Calculated properties

M06-SX predicts that BaAuGe (space group P-6m2) has a N(E) within ~0.2 eV of EF of 0.520 states/eV per atom and a Fermi velocity averaged over the Fermi surface of 6.247 10⁵ m/s.